Compound; Symmetry; Case; experiment; Functional; Remark; Result
Ir3Si; I4/mcm; -; density = 18.511 g/cm³ (X-ray), formation enthalpy = -36.7 kcal/mol, or -0.398 eV/atom (298 K); r2SCAN; -; "energy above hull (E_hull) 29 meV/atom; cohesive energy 6.91 eV per atom; total density of states (TDOS) at EF 0.58 per eV per atom; band-structure Sommerfeld coefficient γ_band 5.44 mJ/(mol K²); volumetric mass density 18.31 g/cm3; SOC-corrected formation energy -0.376 eV per atom"
monoclinic VRh6Ir2; C2/m, no. 12; -; -; r2SCAN; -; "energy above hull (E_hull) 43 meV/atom; cohesive energy 5.91 eV per atom; total density of states (TDOS) at EF 0.94 per eV per atom; band-structure Sommerfeld coefficient γ_band 19.89 mJ/(mol K²); volumetric mass density 14.13 g/cm3; SOC-corrected formation energy -0.188 eV per atom"
trigonal CuSnP; P-3m1, no. 164; -; -; PET-MAD, harmonic, at constant volume, on a structure that the potential relaxed and DFT didn't; -; lattice specific heat Cv at 298 K (harmonic phonons, ML potential) 70.8 J/(mol K)
monoclinic CaPdAu11; C2/m, no. 12; -; -; r2SCAN; -; "energy above hull (E_hull) 28 meV/atom; cohesive energy 3.58 eV per atom; total density of states (TDOS) at EF 0.27 per eV per atom; band-structure Sommerfeld coefficient γ_band 8.3 mJ/(mol K²); volumetric mass density 15.6 g/cm3; SOC-corrected formation energy -0.210 eV per atom"
Ta4NiGe; I422; -; -; r2SCAN; -; "energy above hull (E_hull) 0.0 meV/atom; cohesive energy 7.09 eV per atom; total density of states (TDOS) at EF 0.47 per eV per atom; band-structure Sommerfeld coefficient γ_band 6.66 mJ/(mol K²); volumetric mass density 14.7 g/cm3; SOC-corrected formation energy -0.377 eV per atom"
trigonal BiPt2Se3; P-3m1, no. 164; -; -; r2SCAN+rVV10; -; "energy above hull (E_hull) 41 meV/atom; cohesive energy 4.19 eV per atom; total density of states (TDOS) at EF 0.39 per eV per atom; band-structure Sommerfeld coefficient γ_band 5.58 mJ/(mol K²); volumetric mass density 10.51 g/cm3; SOC-corrected formation energy -0.368 eV per atom"
NdMg3; Fm-3m; -; -; r2SCAN; -; "energy above hull (E_hull) 0.0 meV/atom; total density of states (TDOS) at EF 0.45 per eV per atom; band-structure Sommerfeld coefficient γ_band 4.28 mJ/(mol K²); volumetric mass density 3.56 g/cm3"
tetragonal Ca2AgZn4Si3; P-4m2, no. 115; -; -; r2SCAN; -; "energy above hull (E_hull) 38 meV/atom; cohesive energy 3.01 eV per atom; total density of states (TDOS) at EF 0.23 per eV per atom; band-structure Sommerfeld coefficient γ_band 5.4 mJ/(mol K²); volumetric mass density 4.87 g/cm3"
hexagonal BaCuSb; P-6m2, no. 187; -; -; PET-OMAD-S (machine-learned potential); -; "lowest ω_opt(Γ) (< 0 if imaginary) 86.46 1/cm; coefficient of linear expansion at room temperature averaged over the three principal axes 19.40 10⁻⁶/K; basal-plane linear expansion coefficient α⊥ at room temperature 2.617 10⁻⁶/K; c-axis coefficient of thermal expansion (CTE) at room temperature 52.97 10⁻⁶/K; macroscopic Grüneisen parameter at room temperature 1.829; Cp (300 K) 75.42 J/(mol K)"
rhombohedral Ta2NbWC3; R3m, no. 160; -; -; PBEsol+DMFT; -; γ 6.104 mJ/(mol K²)
TmPdSn; P-62m; -; -; r2SCAN; 4f levels left out; "energy above hull (E_hull) 0.0 meV/atom; total density of states (TDOS) at EF 0.33 per eV per atom; band-structure Sommerfeld coefficient γ_band 2.37 mJ/(mol K²); volumetric mass density 10.38 g/cm3; SOC-corrected formation energy -0.976 eV per atom"
tetragonal Sc5Ni2PtIn2; P4/mbm, no. 127; -; -; r2SCAN; -; "energy above hull (E_hull) 63 meV/atom; cohesive energy 4.64 eV per atom; total density of states (TDOS) at EF 0.64 per eV per atom; band-structure Sommerfeld coefficient γ_band 15.1 mJ/(mol K²); volumetric mass density 6.62 g/cm3; SOC-corrected formation energy -0.649 eV per atom"
orthorhombic NiPt6Sb; Fmmm, no. 69; -; -; r2SCAN; -; "energy above hull (E_hull) 81 meV/atom; cohesive energy 5.26 eV per atom; total density of states (TDOS) at EF 0.87 per eV per atom; band-structure Sommerfeld coefficient γ_band 16.40 mJ/(mol K²); volumetric mass density 18.22 g/cm3; SOC-corrected formation energy -0.081 eV per atom"
BiO2; I41/amd; -; -; r2SCAN; -; "energy above hull (E_hull) 124 meV/atom; cohesive energy 3.63 eV per atom; total density of states (TDOS) at EF 0.23 per eV per atom; band-structure Sommerfeld coefficient γ_band 0.64 ×10⁻⁴ k_B/K per atom; volumetric mass density 7.63 g/cm3; SOC-corrected formation energy -0.813 eV per atom"
V3P; Pm-3n; -; -; PBEsol+DMFT; -; γ 4.836 mJ/(mol K²)
HfAlNbN3; P-3m1; P-3m1 order with 0% unlike pairs; -; PBEsol+DMFT; -; γ 4.476 mJ/(mol K²)